Simulation summary

MnFe2 [Fmmm] | AM05 (remark: another spin order may be lower) | net moment per formula unit 5.20 μB
MnBO3 [C2/c] | r2SCAN+U | net moment per formula unit 4.0 μB
Ba2SbI [P6_3/mmc] | r2SCAN+rVV10 | net moment per formula unit 0.00 μB
MnSrBaO4 [I4mm] | GGA-PBEsol | net moment per formula unit 0.00 μB